Calculated properties

Rb5AlO4 (P2_1/c), temperature: 300 | r2SCAN | mean lattice thermal conductivity with one isotope of each element at 300 K by the Boltzmann equation in r2SCAN 0.59 W/(m K) | share of the heat-carrying phonons' scattering that is by four-phonon collisions at 300 K by the Boltzmann equation in r2SCAN 13.8 % | free path beyond which half of the heat is carried at 300 K by the Boltzmann equation in r2SCAN 5.8 nm